DFT results

Fe4MgMo (space group F-43m, #216) by r2SCAN => absorptive part of the interband relative permittivity at 3 eV 18, absorptive part of the interband relative permittivity at 5 eV 7.6
Co2Zn11 (space group I-43m, #217) by PBEsol+DMFT at 600 K with a fixed double counting, paramagnetic => gap in the paramagnetic DMFT spectral function 0.0 eV, mass enhancement m*/m from DFT+DMFT 1.37, linear specific-heat coefficient γ (DMFT, per f.u.) 17.1 mJ/(mol K²), maximum instantaneous local moment along a single axis (DMFT) 1.28 μB, maximum persistent local magnetic moment along one axis in the paramagnetic state (DMFT) 0.25 μB
Na5O5Ta (space group C2/c, #15) by r2SCAN => effective mass of holes at 7° to the bc-plane normal 4.7 m_e, mh at 7° to [001] 20 m_e, mh* (∥ b) 37 m_e
ScTi2B6 (space group P6/mmm) by PBEsol+DMFT => theoretical bandgap energy 0.0 eV
BiSiTe3 (space group P-31m, #162) by r²SCAN+rVV10 => K/G 1.85, compressional wave velocity 2.56 km/s, sound velocity vT (shear mode) 1.43 km/s, Debye sound velocity vD 1.60 km/s, Debye temperature (ΘD) 147 K, minimum phonon thermal conductivity 0.29 W/(m K)
(010) InNTi3 surface (space group C2/m, #12), t_film = 4.1 Å by PBEsol => electron work function 3.7 eV
CuGa2Pt4Y (space group R-3m, #166) by r2SCAN => G-modulus 43.6 GPa, E 119 GPa, Poisson's ratio ν 0.37, mass per unit volume 13.4 g/cm³, B 140 GPa, universal elastic anisotropy index 0.93
Au5Cu2Sr4 (space group P2/m, #10) by r2SCAN => PDOS(EF) of strontium 4d orbitals per eV per atom of Sr 0.35, PDOS(EF) of copper 3d orbitals per eV per atom of Cu 0.058, PDOS(EF) of gold 5d orbitals per eV per atom of Au 0.037
AcClHI (space group R3m, #160), T/K = 600 by r²SCAN+rVV10 => phonon frequency at which cumulative κ_lat reaches 50% of the total 36 cm^-1, phonon frequency at which cumulative κ_lat reaches 90% of the total 78 cm^-1
Ag4Au4Pd3 (space group Amm2, #38) by r2SCAN => ΔEf 0.0 eV per atom
TaTi2W (space group Imma, #74) by r2SCAN => net magnetization 0.24 T, electron spin polarisation at εF 8 %
vanadium monosulfide (space group Cmcm, #63) by r2SCAN => pressure coefficient of the highest-frequency mode 5.2 cm-1/GPa, mode Grüneisen parameter of the highest-frequency phonon 1.41, minimum phonon Gruneisen parameter with a low-frequency cutoff of 50 cm-1 1.27, bulk modulus (K) 96 GPa